{"compound": "Ag3VTe4", "space_group": "P-43m", "method": "r²SCAN+rVV10", "average electron effective mass [m0]": 3.80}